{"formula": "Ba2LuB2O6Cl", "sg": "P2_1/m", "xc": "r2SCAN shifted to the HSE06 gap", "onset of direct absorption at 1 per μm [eV]": 6.40, "calculated onset above band gap [eV]": 0.58, "onset of direct absorption at 10 per μm [eV]": 7.48, "direct absorption at 589 nm [per μm]": 0.00, "efficiency of an ideal solar cell 0.5 μm thick by direct absorption [%]": 0.0}
{"formula": "Sr2TeAt2", "sg": "P-3m1", "xc": "r2SCAN+rVV10 shifted to the HSE06 gap", "onset of direct absorption at 1 per μm [eV]": 3.78, "calculated onset above band gap [eV]": 0.51, "onset of direct absorption at 10 per μm [eV]": 3.85, "direct absorption at 589 nm [per μm]": 0.00, "efficiency of an ideal solar cell 0.5 μm thick by direct absorption [%]": 0.3}